r2SCAN+rVV10 gives TlBi3Te2I6 (space group C2) a calculated bandgap energy of 1.59 eV.
r2SCAN gives Ag4 Au1 Sn1 (space group C2, #5) a calculated density of 11.33 g/cm3, a mean nearest-neighbour distance of 2.910 angstrom, an a of 8.990 angstrom, a b of 5.032 angstrom, a c-axis length of 5.660 angstrom and a cell angle beta (conventional cell) of 121.2 deg.
r2SCAN predicts that a (1 1 -1)-oriented Cd15 Mg8 S24 Sn1 surface (space group P1, #1) has a surface energy per unit area of 0.44 J m⁻².
HSEsol predicts that ordered TlMg6Zn6Te6.5Se6.5 (space group P1, #1) has a cell volume per atom of 27.7 Å3/atom.
r2SCAN gives F6 K1 Na2 Tl1 (space group R3, #146) a density of states effective mass for electrons of 0.89 m₀, an effective density of states at the conduction band edge at 300 K of 2.1e+19 per cm³, a hole effective mass of 40 m₀, a m_dh* of 31 m₀, a valence band effective density of states N_v at 300 K of 4.3e+21 per cm³ and an energy separation ΔE to the next valence band of 0.00 eV.
r2SCAN+rVV10 gives Ge2 Te3 (space group P-31m, #162) a calculated bandgap energy of 0.00 eV.
r2SCAN gives O12 Te1 W3 (space group P1, #1) a hydrostatic bulk modulus of 55.3 GPa.
r2SCAN-L gives Al5Zn (space group Pmma) a cell volume per atom of 15.7 Å3/atom.